Simulation summary

compound, symmetry, system, observed, theory, remark, result
La3Ni2Si4, "C2/m, #12", -, -, DFT-r2SCAN, -, lightness (L*) 75; CIELAB red-green coordinate a* -2; color parameter b* 4; CIELAB chroma C* 5
Fe2Pt, P-3m1, at 20 GPa, -, PBEsol+DMFT, -, largest long-lived d-shell local moment in the paramagnetic state 2.342 μ_B; largest equal-time local magnetic moment of any d shell 2.622 μ_B
NbVO5, "P21/c, #14", -, -, "r2SCAN+U, of the electrons alone, at long wavelengths", -, linear birefringence 0.046; index of refraction (n) 2.194
amorphous Zr18.18Al18.18O63.64, -, Al-site Ge, -, DFT-HSE06, this method missed its lab check; a learned potential made the glass, σ[ε_vert(0→+1) − E_VBM] over sites 0.38 eV; σ[ε_vert(0→-1) − E_VBM] over sites 0.21 eV; σ[ε_vert(-1→0) − E_VBM] over sites 0.44 eV
ZrSnO4, "I-4m2, #119", -, -, PBEsol on HSE06 bands with spin–orbit coupling, -, directionally averaged electron mobility at 300 K 151.5 cm² V⁻¹ s⁻¹; basal-plane electron mobility at 300 K 157.0 cm² V⁻¹ s⁻¹; 300 K electron mobility along the crystallographic c-axis 140.3 cm² V⁻¹ s⁻¹
MgZrNi4, "F-43m, #216", -, -, EAM (force field), -, cell volume per atom 13.9 A^3/atom
paraelectric SbSI, "Pnma, #62", geometry from r2SCAN plus rVV10 nonlocal correlation, SbSI (phase not stated): refractive index = 2.7 (least principal value), "r2SCAN+rVV10 with independent particles and G0W0's gap, at 589 nm", -, index of refraction (n) 3.47; linear birefringence 0.889
ZnGa2Se2, "R-3m, #166", -, -, DFT-r2SCAN, -, hole effective mass (harmonic mean over directions) 0.852 m0; G_Hill 9.78 GPa; VRH Young's modulus 24.85 GPa; isotropic Poisson ratio (VRH) 0.271
Ba2GaGeN, "P21/m, #11", -, -, HSE06 with spin–orbit coupling, -, undoped conductivity σ divided by scattering time τ at 300 K 0.0030 ×10¹⁸ per Ω m s; undoped conductivity σ divided by scattering time τ at 600 K 0.29 ×10¹⁸ per Ω m s; undoped conductivity σ divided by scattering time τ at 900 K 1.6 ×10¹⁸ per Ω m s
Zr2CoPtCu2Sn2, "P-4m2, #115", -, -, DFT-HSE06, -, cell volume per atom 16.4 A^3/atom
C18H6F18N2, "P-1, #2", -, -, r2SCAN+rVV10, -, computed E_gap 3.27 eV
IrGe13Si17P, "Pm, #6", -, -, DFT-r2SCAN, -, cell volume per atom 20.9 A^3/atom
TiSi3, "P21/m, #11", -, -, DFT-r2SCAN, -, mass density 3.56 g/cm^3; energy above the convex hull of competing phases 70 meV per atom; energy of cohesion 5.01 eV/atom; DOS at EF 0.23 per eV per atom
TiV2O6, "P-1, #2", -, -, r2SCAN+U, -, computed smallest valence-to-conduction band separation at the same k-point 0.74 eV
Pb3Bi2Te6, "R-3m, #166", -, -, r2SCAN+rVV10, -, formation energy -0.39 eV/atom
"F-43m GaSb(100) on F-43m CdSe(100), fit 3", -, -, -, r2SCAN+rVV10 with dielectric-dependent hybrid r2SCAN band edges, -, valence band offset (GaSb relative to CdSe) 1.35 eV
L10 VPt, -, uniaxially strained by -2% along [001], -, optB88-vdW, -, lowest zone-centre optic mode frequency (negative when imaginary) 168.7 cm^-1
TiNbInC, "P-6m2, #187", -, -, DFT-r2SCAN, -, Ti 3d contribution to N(EF) in states per eV per Ti atom 0.64; Nb 4d contribution to N(EF) in states per eV per Nb atom 0.54; In 5s contribution to N(EF) in states per eV per In atom 0.010; In 5p contribution to N(EF) in states per eV per In atom 0.11; C 2p contribution to N(EF) in states per eV per C atom 0.029
"hexagonal La(0001) deposited on BaMg2As2(0001), coincidence cell 2", -, -, -, r2SCAN+rVV10, -, minimum interfacial distance 3.13 Å; interface dipole (ID) 0.485 eV
ScMg2Ag, "Fm-3m, #225", -, -, DFT-r2SCAN, -, net magnetization 0.00 μ_B/atom
PbGaNpCl6, "P-31c, #163", -, -, r2SCAN+U, -, lead electric field gradient (Vzz) 4.85 ×10²¹ V/m²; Pb quadrupolar asymmetry parameter ηQ 0.00; gallium electric field gradient (Vzz) 0.48 ×10²¹ V/m²; Ga quadrupolar asymmetry parameter ηQ 0.00; Ga NQCC (absolute value) 1.98 MHz; position of the highest-frequency peak in the gallium NQR spectrum 0.988 MHz
Sc6CO5, "C2/m, #12", -, -, DFT-r2SCAN, -, average Bader charge of Sc 1.69 e; average Bader charge of C -2.35 e; average Bader charge of O -1.56 e
Mo15S19, "P63/m, #176", "neutral Mo vacancy, under Mo-rich conditions, 12i site with fractional coordinates 0.17, 0.68, 0.13", -, DFT-r2SCAN, -, formation energy without structural relaxation 3.06 eV
Ba2CaSnSe2S2, "P2/m, #10", -, -, DFT-r2SCAN, -, average distance d_avg from Se to the 6 nearest atoms 3.114 Å; average distance d_avg from S to the 6 nearest atoms 3.113 Å